DFT results

1. monoclinic CdGe(PO4)2 in C2/m, monoclinic: r²SCAN unit cell volume (Z = 2) 273.4 Å³
2. V3Cu11Sb2 in P4mm: r²SCAN unit-cell volume (Z = 1) 210.1 Å³
3. orthorhombic Ga2In3AlN6 in Amm2, orthorhombic: PET-MAD-S 1.6 (machine-learned potential) volume of the unit cell 261.3 Å³, number of atoms in the cell 24, volume per atom 10.89 Å³
4. Cu3SbSe4 in I-42m: PBE cell volume (Z = 2) 375.9 Å³, volume per atom 23.49 Å³
5. orthorhombic CsCuNpSe3 in Cmcm, orthorhombic: r2SCAN+rVV10 unit cell volume 690.5 Å³, number of atoms in the cell 24
6. trigonal BeZnSeTe in P3m1, trigonal: PBE unit-cell volume (Z = 1) 93.04 Å³, volume per atom 23.26 Å³
7. orthorhombic AuAg2Br3 in Cmcm, orthorhombic: PBEsol conventional cell volume 567.8 Å³, number of atoms in the cell 24
8. monoclinic Li2SnTe3 in Cc, monoclinic: PBEsol volume of the conventional unit cell (24 atoms) 761.0 Å³
9. trigonal SrCaAu2Al2 in P-3m1, trigonal: SevenNet-0 (machine-learned potential) conventional cell volume 145.5 Å³, number of formula units Z 1
10. orthorhombic Ta2NbMoS8 in Pmm2, orthorhombic: r2SCAN+D3(BJ) unit cell volume (12 atoms) 230.1 Å³, volume per atom 19.17 Å³
11. orthorhombic NaSrZnAs in Imm2, orthorhombic: PBEsol unit cell volume (Z = 2) 194.1 Å³
12. triclinic C7H7BrN2O in P-1, triclinic: r2SCAN+D3(BJ) unit cell volume (36 atoms) 374.6 Å³